compound, symmetry, method, least direct gap by evGW0 [eV], expt.
TeSe, "P3221, No. 154", evGW0 from r2SCAN, 1.31, "Se0.5Te0.5 (alloy, P3121): optical gap 0.75 eV (approximate, nominal composition, optical absorption)"
SnIn2ZnP4, "I-42m, No. 121", evGW0 from r2SCAN, 1.60, -
zinc-blende beryllium sulfide, -, evGW0 from r2SCAN, 7.77, -
aluminum antimonate, "P2/c, No. 13", evGW0 from r2SCAN, 5.39, -
magnesium orthotellurate, "R-3, No. 148", evGW0 from r2SCAN, 6.94, -